When ordered Hf₀.₅Zr₀.₅O₂ (I4₁/a) is calculated with PBEsol, the volume of the unit cell is 262.6 Å³ and the number of atoms in the cell is 24.

When WNb5 (Cmmm) is calculated with PET-OMat-S (machine-learned potential), the volume of the unit cell (12 atoms) is 214.4 Å³ and the volume per atom is 17.87 Å³.

When Co1 Ni6 Pd1 Pt6 (Cm) is calculated with PBEsol, the volume of the unit cell (Z = 2) is 364.2 Å³.

When Ba1 Cu1 F6 Mn1 (P3̄1c) is calculated with PBE+U, the volume of the unit cell is 297.4 Å³ and the number of formula units Z is 2.

We ran r2SCAN+rVV10 on Ga3AlSb4 (P-43m) and found that its volume of the unit cell is 229.1 Å³, its number of formula units Z is 1 and its volume per atom is 28.64 Å³.

When La1 Na1 O6 Zr2 (P4/mmm) is calculated with MACE-MPA-0 (machine-learned potential), the volume of the unit cell (Z = 1) is 143.7 Å³.

We ran SCAN on L12 Pt3Ge (Pm-3m) and found that its volume of the unit cell is 58.99 Å³ and its number of formula units Z is 1.

We ran vdW-DF-cx on Cr1 S1 (P6₃/mmc) (remark: not the ground state) and found that its volume of the unit cell (Z = 2) is 55.42 Å³.